Simulation summary

1. cinnabar (mercury sulfide) in P3221: TM (remark: doubtful: it includes the strain energy of another functional's geometry) energy difference ΔE with respect to the zincblende phase -72.12 meV atom⁻¹
2. SC16 gallium arsenide in Pa-3: PET-OMAD-S (machine-learned potential) energy difference ΔE with respect to the zincblende phase 118.6 meV atom⁻¹